Within DFT-r2SCAN, Sr₃Ag₂In₃ (Cmcm) is found to have a CIE 1976 lightness of 81, a CIE 1976 a* coordinate of -1, a CIELAB b* of 9 and a chroma in the CIE L*a*b* colour space of 9.

Ca₈PtSn₂ (C2/m) was studied in DFT-r2SCAN, where its CIE 1976 lightness equals 76, its CIE 1976 a* coordinate equals 0.00, its CIELAB b* equals 2 and its chroma in the CIE L*a*b* colour space equals 2.

Sc3Au9Zn2 (Immm) was studied in DFT-r2SCAN, where its CIE 1976 lightness equals 79, its CIE 1976 a* coordinate equals 3, its CIELAB b* equals 8 and its chroma in the CIE L*a*b* colour space equals 9.

Within DFT-r2SCAN, Sc₆Sb₂TeSe₃ (C2/m) is found to have a CIE 1976 lightness of 62, a CIE 1976 a* coordinate of 2, a CIELAB b* of -4 and a chroma in the CIE L*a*b* colour space of 4.

BaPdAs (P6̄m2) was studied in r²SCAN+rVV10, where its CIE 1976 lightness equals 76, its CIE 1976 a* coordinate equals -5, its CIELAB b* equals 12 and its chroma in the CIE L*a*b* colour space equals 13.

CaNiPdAl5 (Imm2) was studied in DFT-r2SCAN, where its CIE 1976 lightness equals 78, its CIE 1976 a* coordinate equals 1, its CIELAB b* equals -3 and its chroma in the CIE L*a*b* colour space equals 3.

Within DFT-r2SCAN, Tm₂Ni₂₁B₆ (Fm3̄m) is found to have a CIE 1976 lightness of 78, a CIE 1976 a* coordinate of 2, a CIELAB b* of 6 and a chroma in the CIE L*a*b* colour space of 6.

Within DFT-r2SCAN, HfNbGeC (P3̄m1) is found to have a CIE 1976 lightness of 76, a CIE 1976 a* coordinate of 0.00, a CIELAB b* of 0.00 and a chroma in the CIE L*a*b* colour space of 0.00.